Computed values

TiSnPtS₆ [P3m1, no. 156] (+3.6% shear deformation between [11̄00] and [112̄0]) was studied in rVV10, where its shear stress equals 1.789 GPa.